First-principles data

UCd2Na3Se6 (space group C2/m)
functional: r2SCAN+rVV10
U-projected spin moment magnitude from a calculation with spin-orbit coupling: 1.23 Bohr magnetons

Hf3TiFe8 (space group R3m)
functional: DFT (r2SCAN)
Hf-projected spin moment magnitude from a calculation with spin-orbit coupling: 0.54 Bohr magnetons
Ti-projected spin moment magnitude from a calculation with spin-orbit coupling: 1.19 Bohr magnetons
Fe-projected spin moment magnitude from a calculation with spin-orbit coupling: 2.47 Bohr magnetons
spin contribution to the total magnetic moment with SOC: 14.37 μB per formula unit

Na$_{2}$NbReO$_{6}$ (space group P2$_{1}$/c, #14)
functional: DFT (r2SCAN)
Re-projected spin moment magnitude from a calculation with spin-orbit coupling: 0.54 Bohr magnetons

EuIrAl$_{4}$Si$_{2}$ (space group P4/mmm, #123)
functional: DFT (r2SCAN)
Eu-projected spin moment magnitude from a calculation with spin-orbit coupling: 6.74 Bohr magnetons

Tl2MgNpS4 (space group P2/m)
functional: r2SCAN+rVV10
Np-projected spin moment magnitude from a calculation with spin-orbit coupling: 2.77 Bohr magnetons

FrAmI3 (space group Cmcm)
functional: r2SCAN+rVV10
Am-projected spin moment magnitude from a calculation with spin-orbit coupling: 6.55 Bohr magnetons
spin contribution to the total magnetic moment with SOC: 6.87 μB per formula unit

TlMgVCl$_{6}$ (space group C2/c, #15)
functional: r2SCAN+U+rVV10
V-projected spin moment magnitude from a calculation with spin-orbit coupling: 1.75 Bohr magnetons
spin contribution to the total magnetic moment with SOC: 2.00 μB per formula unit

Rb$_{3}$Cu$_{2}$HgCl$_{9}$ (space group P$\bar{3}$m1, #164)
functional: r2SCAN+rVV10
Cu-projected spin moment magnitude from a calculation with spin-orbit coupling: 0.40 Bohr magnetons